Calculated properties

Compound & Space group & Functional & E$_f$ [eV/atom] \\
\hline
LiCuGa2 & Fm-3m & r2SCAN & -0.19 \\
Mg3Ga5 & P4/mmm & r2SCAN & -0.07 \\
orthorhombic LiSbSBr$_2$ & Cmcm, no. 63 & r2SCAN+rVV10 & -0.97 \\
triclinic AgMoO$_2$F$_4$ & P-1, no. 2 & HSE06 & -1.89 \\
rhombohedral strontium lead phosphide SrPb$_2$P$_2$ & R-3m, no. 166 & r2SCAN & -0.64 \\
rhombohedral yttrium tin telluride Y$_2$SnTe & R-3m, no. 166 & r2SCAN & -1.27 \\
hexagonal tantalum niobium molybdenum phosphide TaNbMoP$_3$ & P-6, no. 174 & PET-OMAD-S (machine-learned potential) & -0.96 \\
trigonal cesium potassium phosphide CsK$_2$P & P-3m1, no. 164 & r2SCAN & -0.34 \\
Cs2TlBi & Fm-3m & r2SCAN+rVV10 & -0.23 \\
hexagonal Bi$_2$Ti$_2$PoS$_4$ & P-6m2, no. 187 & r2SCAN+D4 & -0.95 \\
orthorhombic barium calcium chloride Ba$_2$CaCl$_6$ & Immm, no. 71 & r2SCAN+rVV10 & -2.91 \\
rhombohedral potassium lutetium oxide KLuO$_2$ & R-3m, no. 166 & r2SCAN & -3.02 \\